At the r²SCAN level, Hf₂CuP (space group P2₁/m) shows a unit cell volume of 131.3 Å³ and a number of formula units Z of 2.
At the CHGNet 0.3.0 (machine-learned potential) level, Sn₂MnO₄ (space group P4₂/mbc) (remark: not the ground state) shows a cell volume (28 atoms) of 422.7 Å³.
At the vdW-DF-cx level, Al₄TeSe₂S (space group P3m1) shows a unit cell volume of 203.4 Å³, a number of formula units Z of 1 and a volume per atom of 25.43 Å³.
According to PET-OMat-S (machine-learned potential), zinc-blende hafnium monocarbide has a volume of the unit cell of 127.6 Å³ and a number of formula units Z of 4.